Formula  Space group  Case  Method  Remark  Solution energy relative to the elemental solute [eV]
Ti4CN3  Pm-3m, No. 221  dilute solid solution of copper  r2SCAN  it replaces Ti; with a chemical potential of -2.13 eV for the replaced atom  2.48